According to r²SCAN, a V_W⁰ center in WYB4 (space group Pbam) (at the W-rich extreme) has a formation energy of the unrelaxed defect of 3.88 eV and a change in net magnetisation of 0.0 μB. At the r²SCAN level, a V_Be⁰ center in Sn2Be2As3P (space group C2) (at the Be-rich extreme) shows a formation energy of the unrelaxed defect of 2.96 eV. According to r²SCAN, a V_Ni⁰ center in B2 nickel monoaluminide (at the Ni-rich extreme) has a formation energy of the unrelaxed defect of 1.19 eV and a change in net magnetisation of 0.0 μB. At the r²SCAN level, a V_Cu⁰ center in Bi2CuZr6 (space group P-62m) (at the Cu-rich extreme) shows a formation energy of the unrelaxed defect of 1.95 eV and a change in net magnetisation of 0.0 μB. According to r²SCAN, a V_Y⁰ center in Co7Y2 (space group R-3m) (6c position, (x, y, z) = (0, 0, 0.35), yttrium-rich environment) (remark: Another defect let the crystal relax to a form that is 4 meV per atom lower, so the crystal may be unstable, though in a metal so small a gain may come from the sampling of k-points) has a formation energy of the unrelaxed defect of 2.74 eV and a change in net magnetisation of 1.9 μB. According to r²SCAN, a V_Ca⁰ center in IrCa3O6 (space group R-3) (at the Ca-rich extreme) has a formation energy of the unrelaxed defect of 9.70 eV and a change in net magnetisation of 0.2 μB. According to r²SCAN, a v_Cu⁰ center in CuV2O6 (copper metavanadate) (space group P-1) (at the Cu-rich extreme) has a formation energy of the unrelaxed defect of 5.47 eV and a change in net magnetisation of -3 μB. According to r²SCAN, a V_C⁰ center in Al3Zr5C (space group P63/mcm) (at the C-rich extreme) has a formation energy of the unrelaxed defect of 1.79 eV and a change in net magnetisation of 0.0 μB.